- Mn2AlC (space group P63/mmc), double counting: fixed, bands: pbesol, kelvin: 600: PBEsol+DMFT at 600 K with a fixed double counting magnetic-ion character at the poorer band edge in DMFT, set to 0 if gapless or if a wide band determines the gap 0.00 %
- Y2Pd2Si3 (space group Cmcm): r2SCAN theoretical energy band gap 0.0 eV
- YAg2Al2 (space group I4/mmm): LDA formation energy per atom -0.4 eV/atom
- LaZnAsO (space group R-3m), (10-11) surface, ending in Zn over As and O, from the bulk band edges: HSE06 CBM depth below vacuum 2.4 eV
- intermetallic Ca4YIn5 (space group P4/mmm): r2SCAN interband contribution to ε_2 at 0.5 eV 38, interband contribution to ε_2 at 0.75 eV 20, interband contribution to ε_2 at 1 eV 17, interband contribution to ε_2 at 1.25 eV 19, interband contribution to ε_2 at 1.5 eV 20, interband contribution to ε_2 at 2 eV 19
- tetragonal yttrium orthotantalate (space group I41/a), F_O: r2SCAN with HSE06 band edges trap level E_t − E_v (+1/0) 4.92 eV, trap depth E_c − E_t (+1/0) 1.13 eV
- NiIr3 (space group Imm2): r2SCAN intraband plasma frequency 5.87 eV, RMS Fermi velocity 4.61 ×10⁵ m/s, bulk resistivity × electron mean free path 7.38 ×10⁻¹⁶ Ω m², smallest principal plasma frequency 4.76 eV, maximum plasma frequency 6.93 eV, product of bulk resistivity and mean free path (ρ_0λ) along the optimal axis 5.90 ×10⁻¹⁶ Ω m²
- sodium chromium oxide Na3CrO4 (space group Pmn21): r2SCAN theoretical energy band gap 0.4 eV
- dysprosium iron gallium selenide Dy3FeGaSe7 (space group P63): r2SCAN minimum gallium–selenium bond distance d_min 2.38 angstrom, minimum iron–selenium bond distance d_min 2.61 angstrom, minimum dysprosium–selenium bond distance d_min 2.87 angstrom
- intermetallic MnRh12Ir3 (space group P4/mmm): r2SCAN average QTAIM charge of Mn 0.89 e, average QTAIM charge of Rh -0.03 e, average QTAIM charge of Ir -0.17 e
- davanite (K2O15Si6Ti): r2SCAN average Bader volume of K 20.5 Å³, average Bader volume of Ti 6.8 Å³, average Bader volume of Si 2.8 Å³, average Bader volume of O 16.9 Å³
- zinc indium aluminum sulfide ZnInAlS4 (space group I-4): r2SCAN powder d_eff 10.7 pm/V, maximum SHG coefficient d for parallel pump and harmonic polarizations 14.6 pm/V, Miller's rule coefficient Δ 0.155 pm/V
- zinc gallium chromium sulfide Zn3Ga2Cr12S24 (space group I-4m2), 300 K: r2SCAN phonon frequency at 50% of cumulative κ_lat (grain size 100 nm) 74 cm-1, phonon frequency at 90% of cumulative κ_lat (grain size 100 nm) 158 cm-1
- LaSb3Te6 (space group P21/m), Sb_i: r2SCAN+rVV10 with HSE06 band edges (remark: further charges may be stable) trap level E_t − E_v (+3/+1) 0.32 eV, trap depth E_c − E_t (+3/+1) 0.51 eV
- amorphous SiO2/largely crystalline HfO2 with an oxide layer of 50% C and 50% Gd: r2SCAN (remark: a learned potential made the glass) ΔV_th -0.530 V, added thickness 3.189 angstrom, (E − E_crystalline oxide) per cation -0.198 eV
- intermetallic BaAg2 (space group P6/mmm): PBEsol C13 26.18 GPa, C33 38.36 GPa, C44 19.27 GPa, VRH Poisson's ratio 0.312, longitudinal wave speed c_L in a polycrystal 2.965 km/s, speed of sound (shear waves, polycrystal) 1.549 km/s
- potassium cadmium zinc sulfide K2CdZn2S4 (space group C2/m): r2SCAN energy above the hull (EAH) 9 meV/atom, cohesive energy 3.05 eV/atom, ρ_calc 3.59 g cm⁻³
- barium tin sulfide BaSnS3 (space group Pnma), Al_Sn: HSE06 trap level E_t − E_v (+1/-1) 0.58 eV, trap depth E_c − E_t (+1/-1) 1.11 eV
- diarsenic trioxide (space group P21): r2SCAN+rVV10 theoretical energy band gap 3.8 eV; vs experiment: As2O3 (monoclinic, P21/c): band gap 4.0 eV
- ordered LaGe0.75Si0.25 (space group Pmm2): r2SCAN formation energy per atom -0.9 eV/atom
- MgInZr8Cu2 (space group I4/mmm): PBEsol min. optical phonon freq. at Γ (imag. as negative) 74.45 cm-1
- SiO2 (space group P21), Pd substituting for Si (site 2 of 2), 1 in 16: r2SCAN M_tot per cell 2 Bohr magnetons, max. atomic spin moment m_s 0.855 Bohr magnetons
- intermetallic NiGa3 (space group P42/mnm): HSE06 formation energy per atom -0.2 eV/atom
- intermetallic Pt3CuAl2 (space group P4/mmm): MACE-MPA-0 (machine-learned potential) V/N 14 A^3/atom
- Co2CuIn2NiTi2 (space group P4/nmm): PBEsol shear modulus 61 GPa, tensile modulus 161 GPa
- AgHfO(AsO4) (space group C2/c): r2SCAN theoretical lowest direct energy gap with spin–orbit effects 2.43 eV
- ordered Ga0.5Al0.5As0.5Sb0.5 (space group Pmc21): r2SCAN min. optical phonon freq. at Γ (imag. as negative) 54.32 cm-1
- niobium nickel silicide NbNiSi (space group Pnma): SevenNet-l3i5 (machine-learned potential) V/N 14 A^3/atom
- AgInZrS4 (space group Imma): HSE06 with spin–orbit coupling intrinsic σ/τ at 900 K 0.00095 ×10¹⁸ per Ω m s
- hexagonal Mg2Ni: r2SCAN interband contribution to ε_2 at 0.5 eV 81, interband contribution to ε_2 at 0.75 eV 34, interband contribution to ε_2 at 1 eV 24, interband contribution to ε_2 at 1.25 eV 18, interband contribution to ε_2 at 1.5 eV 18, interband contribution to ε_2 at 2 eV 19
- titanium tantalum boride Ti3Ta2B6 (space group Cmmm): PBEsol phonon contribution to the resistivity at T = 300 K along the best-conducting axis, including spin-orbit effects 7.66 μΩ-cm, ρ_max/ρ_min over crystal directions (SOC included) 2.78, ρ_ph(77 K) from Ziman's formula (SOC included) 0.79 μΩ-cm, temperature coefficient of resistivity (TCR) due to electron-phonon scattering at 300 K, including spin-orbit interaction 0.487 % per K, Drude scattering time τ at 300 K (with SOC) 22.6 fs, plasma frequency (PBEsol+SOC) 4.19 eV
- magnesia (space group Fm-3m), Sc_Mg–Sc_Mg center: r2SCAN E_b (energy cost of separating the pair) for (Sc_Mg-Sc_Mg)[+2] formed from Sc_Mg[+1] + Sc_Mg[+1] -0.49 eV, E_b (energy cost of separating the pair) for (Sc_Mg-Sc_Mg)[+1] formed from Sc_Mg[0] + Sc_Mg[+1] 0.84 eV, E_b (energy cost of separating the pair) for (Sc_Mg-Sc_Mg)[0] formed from Sc_Mg[0] + Sc_Mg[0] 1.25 eV